Computed values

r2SCAN+rVV10 predicts that glassy Hf-La-Sc-O-N (cation ratio Hf:La:Sc = 51:29:20, N/(N+O) = 0.19) (remark: a learned potential made the glass) has a Cahill-Pohl minimum thermal conductivity at 300 K of 0.85 W/(m K), a Cahill-Pohl minimum thermal conductivity at high temperature of 0.94 W/(m K), a longitudinal speed of sound of 4.81 km/s and a transverse speed of sound of 2.47 km/s.
optB88-vdW predicts that niobium diphosphide (NbP2) [C2/m] ((001) in-plane biaxial strain of +3%) has a volume of 17.0 Å³ per atom.
DFT (r2SCAN) gives MgGa2 [Cmmm] a states at the Fermi level of 0.33 per eV per atom.
DFT (r2SCAN) predicts that ScHf2Zr8 [P-1] has a plasma frequency of 2.31 eV, a rms Fermi velocity of 2.06 ×10⁵ m/s, a resistivity times mean free path of 20.7 ×10⁻¹⁶ Ω m², a lowest plasma frequency of 2.20 eV, a highest plasma frequency of 2.46 eV and a resistivity times mean free path along best axis of 18.4 ×10⁻¹⁶ Ω m².
r2SCAN+rVV10 predicts that CH5FO4PSc [P2_12_12_1] has a mean phonon frequency (Sc) of 299 cm-1, a mean phonon frequency (H) of 1621 cm-1, a mean phonon frequency (C) of 708 cm-1, a mean phonon frequency (P) of 609 cm-1, a mean phonon frequency (O) of 464 cm-1 and a mean phonon frequency (F) of 294 cm-1.
HSE06 + SOC predicts that holes in Sn2Nb2O7 [C2/m] has a Seebeck coefficient at 300 K (doping 1e+18 per cm³) of 505 μV/K, a Seebeck coefficient at 300 K (doping 1e+19 per cm³) of 309 μV/K, a Seebeck coefficient at 300 K (doping 1e+20 per cm³) of 132 μV/K and a Seebeck coefficient at 300 K (doping 1e+21 per cm³) of 36 μV/K.
r2SCAN+DMFT at 600 K with a fixed double counting, paramagnetic gives half-Heusler MnNiSb [F-43m] a paramagnet's gap by DMFT of 0.0 eV, a largest instantaneous local moment along one axis by DMFT of 3.85 μB and a lasting local moment by DMFT of 3.72 μB. In the lab, MnNiSb (F-43m) shows a band gap of 0 eV (C1_b half-Heusler, metallic, no gap).
r2SCAN+rVV10 gives CeAcUS6 [P-31c] an energy above hull of 145 meV/atom, a cohesive energy of 5.53 eV/atom, a density of 5.15 g/cm³ and a formation energy with spin-orbit coupling of -1.911 eV/atom.
r2SCAN+rVV10 predicts that I4/mmm WSi2(001) on F-43m GaP(110) (remark: this method failed a lab check: work of separation) has a work of separation of 1.85 J/m².
r2SCAN+U predicts that Cu2Mn3O8 [C2/m] (for T = 600 K) has a cubic forces at classical thermal displacements percent of harmonic of 20, a four phonon percent of heat carrying phonons scattering of 9 and a tunnelling percent of conductivity of 9.
hybrid DFT (HSE06) predicts that H at the O position (H(O)) in glassy SiO (atomic ratio Si:O = 33.3:66.7) (mean across sites) (remark: this method failed its lab check; a learned potential made the glass; HSE06 spreads holes too much in silica) has an effective correlation energy U (charge 0) of 0.74 eV.
DFT (r2SCAN) predicts that gallium vanadate (GaVO4) [Cmcm] has an elastic constant (C11) of 282 GPa, an elastic constant (C12) of 95.8 GPa, an elastic constant (C13) of 68.0 GPa, an elastic constant (C22) of 156 GPa, an elastic constant (C23) of 52.7 GPa and an elastic constant (C33) of 180 GPa.
DFT (r2SCAN) predicts that TiPt6Sn [Fm-3m] has a formation energy of -0.62 eV per atom.
DFT (r2SCAN) gives Sc5ZrAu6 [Immm] a nearest neighbours (Sc–Au) of 2.82 Å and a nearest neighbours (Zr–Au) of 3.04 Å.
DFT (PBEsol) gives Yb2Eu2Bi2O [I4/mmm] ((1,1) superlattice) a volume of 25.6 Å³ per atom.
DFT (r2SCAN) gives UFeB4 [Pbam] a states at Fermi level with spin-orbit coupling of 0.57 per eV per atom.
PET-OMat-S (machine-learned potential) predicts that Ba3CaSe4 [P4/mmm] has a shear modulus (Hill average) of 22.08 GPa, a Young's modulus (Hill average) of 55.24 GPa, an elastic constant C11 of 64.57 GPa, an elastic constant C12 of 31.95 GPa, an elastic constant C13 of 14.14 GPa and an elastic constant C33 of 82.94 GPa.
DFT (r2SCAN) predicts that BaSrIr2Ge6 [Amm2] has a lowest optical phonon at the zone centre (negative if imaginary) of 79.45 cm⁻¹.
r2SCAN+U gives a neutral Ba vacancy in Ba3Fe3NbSi2O14 [P321] (Ba-rich) a change of net moment of -2 μB.
DFT (r2SCAN) predicts that a statistically disordered mixed crystal of BaTi0.905Sn0.095O3 [Pm-3m] (remark: The cell didn't keep the structure that is given, since the atoms of one kind of site moved 0.12 Å together, so its values are those of a distorted form) has a mean lengths of the given structures bonds (Ti–O) of 2.01 Å and a mean lengths of the given structures bonds (Sn–O) of 2.07 Å.
PET-MAD-S 1.6 (machine-learned potential) gives K2HgF5 [P4/mmm] a formation energy of -2.13 eV per atom.
DFT (r2SCAN) gives a (110)-oriented surface of NbZnAl [Imma] (a half-occupied layer of Nb termination above ZnAl) a surface energy of 2.25 J/m².
r2SCAN+U gives CeH2CP2O6 [C2/m] a mean on site force constant (Ce) of 271 N/m, a mean on site force constant (H) of 216 N/m, a mean on site force constant (C) of 692 N/m, a mean on site force constant (P) of 897 N/m and a mean on site force constant (O) of 315 N/m.
r2SCAN+U gives ZnNiGaO4 [C2/c] (for T = 300 K) a cubic forces at classical thermal displacements percent of harmonic of 15, a four phonon percent of heat carrying phonons scattering of 3 and a tunnelling percent of conductivity of 2.